Calculated properties

silicon in tungsten at 900 K was studied in r²SCAN, where its Gibbs free energy of grain boundary segregation equals -1.421 eV, its grain boundary segregation energy for the lowest-energy site equals -2.235 eV and its ΔV per solute atom equals -3.305 Å^3.
Within r²SCAN, Os in Al at 700 K is found to have a Gibbs free energy of grain boundary segregation of -0.486 eV, a grain boundary segregation energy for the lowest-energy site of -0.595 eV and a ΔV per solute atom of -7.95 Å^3.
cadmium in iridium at 550 K was studied in r²SCAN, where its Gibbs free energy of grain boundary segregation equals -0.784 eV, its grain boundary segregation energy for the lowest-energy site equals -1.270 eV and its ΔV per solute atom equals 3.948 Å^3.
barium in copper at 600 K was studied in r²SCAN, where its Gibbs free energy of grain boundary segregation equals -2.27 eV, its grain boundary segregation energy for the lowest-energy site equals -2.83 eV and its ΔV per solute atom equals 25.4 Å^3.